First-principles data

intermetallic Pt7Ni2 (P-31m), at 5 GPa by DFT-r2SCAN => lowest optical phonon at the zone centre (negative if imaginary) 65.85 cm⁻¹
Ba2LaSbO6 (Fm-3m) by DFT-PBEsol => lowest optical phonon at the zone centre (negative if imaginary) -123.3 cm⁻¹
Y3As2Bi (P-3m1), -0.8% biaxial strain in the (0001) plane by DFT-PBEsol => lowest optical phonon at the zone centre (negative if imaginary) 83.61 cm⁻¹
ZnSiN2 (R-3m) by PET-OMat-S (machine-learned potential) => lowest optical phonon at the zone centre (negative if imaginary) 84.90 cm⁻¹, mean lattice thermal conductivity at 300 K 9.539 W/(m K), lattice thermal conductivity across the c axis at 300 K 11.98 W/(m K), lattice thermal conductivity along the c axis at 300 K 4.665 W/(m K), mean lattice thermal conductivity at 300 K with a single isotope of each element 9.708 W/(m K)
MnV2S6 (manganese vanadium sulfide) (C2/m) by rVV10 => lowest optical phonon at the zone centre (negative if imaginary) -118.0 cm⁻¹
K2NaLiSSe (Pmm2) by WC => lowest optical phonon at the zone centre (negative if imaginary) 81.11 cm⁻¹
intermetallic ZrZnAl2 (P4/mmm) by optB88-vdW => lowest optical phonon at the zone centre (negative if imaginary) 137.4 cm⁻¹
NbHf5C6 (niobium hafnium carbide) (P-3m1) by DFT-PBEsol => lowest optical phonon at the zone centre (negative if imaginary) 76.10 cm⁻¹